[r2SCAN+U] rutile NiF2 (P42/mnm): vibrational contribution to the entropy at 50 K = 3.0 J/(mol K), vibrational contribution to the entropy at 100 K = 14.1 J/(mol K), vibrational contribution to the entropy at 200 K = 41.7 J/(mol K), vibrational contribution to the entropy at 298 K = 64.5 J/(mol K), vibrational contribution to the entropy at 600 K = 111.9 J/(mol K), vibrational contribution to the entropy at 1000 K = 148.8 J/(mol K); vs experiment: standard entropy = 17.59 cal/(mol K) (298 K)
[DFT (r2SCAN)] monoclinic Ra2CaPaO6 (C2/m): E_above_hull = 6 meV/atom, crystal binding energy relative to isolated atoms = 6.03 eV atom⁻¹, Fermi-level density of states = 0.57 per eV per atom, bare Sommerfeld coefficient = 13.5 mJ/(mol K²), density = 7.83 g cm⁻³, formation energy per atom including spin-orbit coupling = -3.215 eV atom⁻¹
[DFT (r2SCAN)] rhombohedral CuAu6Zn8 (R-3): E_above_hull = 34 meV/atom, crystal binding energy relative to isolated atoms = 2.59 eV atom⁻¹, Fermi-level density of states = 0.30 per eV per atom, bare Sommerfeld coefficient = 10.6 mJ/(mol K²), density = 11.48 g cm⁻³, formation energy per atom including spin-orbit coupling = -0.192 eV atom⁻¹
[DFT (r2SCAN)] tetragonal GdPt2Si2 (P4/nmm): E_above_hull = 0.0 meV/atom, crystal binding energy relative to isolated atoms = 6.10 eV atom⁻¹, Fermi-level density of states = 0.44 per eV per atom, bare Sommerfeld coefficient = 5.15 mJ/(mol K²), density = 11.57 g cm⁻³, formation energy per atom including spin-orbit coupling = -1.144 eV atom⁻¹
[DFT (r2SCAN)] hexagonal Sc2S (P63mc): E_above_hull = 36 meV/atom, crystal binding energy relative to isolated atoms = 5.05 eV atom⁻¹, Fermi-level density of states = 0.65 per eV per atom, bare Sommerfeld coefficient = 4.59 mJ/(mol K²), density = 3.26 g cm⁻³
[DFT (r2SCAN)] AuSiP (R3m): constant-volume heat capacity at 50 K = 22.2 J/(mol K), constant-volume heat capacity at 100 K = 35.1 J/(mol K), constant-volume heat capacity at 200 K = 54.0 J/(mol K), constant-volume heat capacity at 298 K = 63.3 J/(mol K), constant-volume heat capacity at 600 K = 71.4 J/(mol K), constant-volume heat capacity at 1000 K = 73.5 J/(mol K)
[DFT (r2SCAN)] cubic MgMoFe4 (F-43m): E_above_hull = 178 meV/atom, crystal binding energy relative to isolated atoms = 4.16 eV atom⁻¹, Fermi-level density of states = 0.56 per eV per atom, bare Sommerfeld coefficient = 7.98 mJ/(mol K²), density = 7.17 g cm⁻³
[PBEsol+DMFT] cubic Cr3Si (Fm-3m), ε = +1.6% along [001], all other strain components zero: linear specific heat coefficient γ = 17.448 mJ/(mol K²)
[DFT (r2SCAN)] monoclinic Y6AsP5 (C2/m): E_above_hull = 2 meV/atom, crystal binding energy relative to isolated atoms = 5.57 eV atom⁻¹, Fermi-level density of states = 0.07 per eV per atom, bare Sommerfeld coefficient = 2.2 mJ/(mol K²), density = 4.55 g cm⁻³
[DFT (r2SCAN)] orthorhombic Pt3Au2In8 (Cmmm): E_above_hull = 84 meV/atom, crystal binding energy relative to isolated atoms = 3.74 eV atom⁻¹, Fermi-level density of states = 0.32 per eV per atom, bare Sommerfeld coefficient = 9.9 mJ/(mol K²), density = 11.33 g cm⁻³, formation energy per atom including spin-orbit coupling = -0.411 eV atom⁻¹
[r2SCAN+U] rhombohedral TlNi2IrO6 (R3): E_above_hull = 84 meV/atom, Fermi-level density of states = 0.18 per eV per atom, bare Sommerfeld coefficient = 4.2 mJ/(mol K²), density = 9.04 g cm⁻³, formation energy per atom including spin-orbit coupling = -0.982 eV atom⁻¹
[r2SCAN+rVV10] La6SbSe2S3 (C2/m): E_above_hull = 22 meV/atom, crystal binding energy relative to isolated atoms = 5.79 eV atom⁻¹, Fermi-level density of states = 0.46 per eV per atom, bare Sommerfeld coefficient = 13.0 mJ/(mol K²), density = 6.03 g cm⁻³, formation energy per atom including spin-orbit coupling = -2.227 eV atom⁻¹
[DFT (r2SCAN)] Ca6ZnSi2 (Immm): E_above_hull = 85 meV/atom, crystal binding energy relative to isolated atoms = 2.92 eV atom⁻¹, Fermi-level density of states = 0.49 per eV per atom, bare Sommerfeld coefficient = 10.35 mJ/(mol K²), density = 2.28 g cm⁻³
[DFT-PBEsol] TiSi2O6 (C2): heat-capacity-weighted average of the mode Grüneisen parameters at 300 K = 0.431, heat capacity C_p at 300 K = 145.80 J/(mol K), third-law entropy at 298.15 K = 155.43 J/(mol K)
[DFT (r2SCAN)] MgMn3Pd4 (Fmmm): E_above_hull = 21 meV/atom, crystal binding energy relative to isolated atoms = 4.04 eV atom⁻¹, Fermi-level density of states = 0.17 per eV per atom, bare Sommerfeld coefficient = 3.20 mJ/(mol K²), density = 8.52 g cm⁻³
[DFT (r2SCAN)] tetragonal MgAgZnAl2 (I4mm): E_above_hull = 116 meV/atom, crystal binding energy relative to isolated atoms = 2.64 eV atom⁻¹, Fermi-level density of states = 0.39 per eV per atom, bare Sommerfeld coefficient = 4.55 mJ/(mol K²), density = 4.60 g cm⁻³